{"formula": "Ga2AgAsSe2", "sg": "I-4m2, tetragonal", "case": "H interstitial", "xc": "r2SCAN+rVV10 with HSE06 band edges", "remark": "further charges may be stable", "trap level E_t − E_v (+/-) [eV]": 0.88, "trap depth E_c − E_t (+/-) [eV]": 0.03}
{"formula": "Sr2AuIn8", "sg": "P4/mmm", "xc": "DFT-r2SCAN", "absorption cross section per unit volume of a small sphere in water from 400 to 700 nm [μm²/μm³]": 13, "absorption cross section per unit volume of a small sphere in water from 700 to 1350 nm [μm²/μm³]": 2.6}
{"formula": "CaSnO3", "sg": "R-3", "case": "carriers: electrons", "xc": "PBEsol, with HSE06's band energies", "acoustic phonon contribution to electron resistivity (to the nearest 5%) [%]": 0.00, "m*_DOS (electrons, HSE06 bands) [mₑ]": 0.39}
{"formula": "AgLaSrSe3", "sg": "Pnma, orthorhombic", "xc": "DFT-HSE06", "theoretical minimum direct energy gap [eV]": 2.16, "bandgap calculated with spin–orbit coupling (SOC) [eV]": 2.13}
{"formula": "NbHfSi2SbS", "sg": "P4/nmm, tetragonal", "xc": "DFT-r2SCAN", "mass density [g/cm3]": 7.62, "formation energy with respect to competing phases [meV per atom]": 23, "cohesive energy E_c [eV/atom]": 5.44, "total DOS at the Fermi energy [per eV per atom]": 0.15}
{"formula": "B1 ZnS", "case": "biaxial ε_∥ = -2.4%, (001) plane", "xc": "DFT (LDA)", "DOS near E_F (about ±0.2 eV) [states/eV per atom]": 0.188, "avg. Fermi velocity v_F [10⁵ m/s]": 4.323, "strain energy per atom [meV per atom]": 10.96, "average in-plane stress (tensile positive) [GPa]": -5.074}
{"formula": "luzonite Ga3AlAs4", "sg": "P-43m", "case": "Al on Ga's site, in the growth that favours it most", "xc": "r2SCAN with HSE06 band edges", "charge-state 0 formation energy (E_F at the VB maximum) [eV]": 0.02}
{"formula": "AgMg2InSe4", "sg": "Cm", "xc": "r2SCAN+rVV10 and r2SCAN", "maximum thickness-shear-mode (TSM) coupling coefficient k² [%]": 6.0, "maximum clamped-film piezoelectric constant e_31,f [C m⁻²]": 0.38, "max. energy harvesting FoM [GPa]": 1.8}
{"formula": "TiCuNaS3", "sg": "Pnma, orthorhombic", "xc": "DFT-r2SCAN", "energy separation ΔE to the next valence band [eV]": 0.00}
{"formula": "Sn2NbLa", "sg": "Cmcm, orthorhombic", "xc": "DFT-r2SCAN", "maximum on-site magnetic moment [μ_B]": 0.13, "μ_0M [T]": 0.02, "magnitude of the spin polarization at the Fermi level [%]": 7}
{"formula": "GaPbPt4Y2", "sg": "P-3m1, trigonal", "xc": "PET-OMat-S (machine-learned potential)", "bulk modulus B [GPa]": 112}
{"formula": "AuPd5Y2", "sg": "I4/mmm, tetragonal", "xc": "DFT-r2SCAN", "V_zz at the Y nucleus [×10²¹ V/m²]": -0.57, "electric field gradient asymmetry η at the yttrium nucleus": 0.25}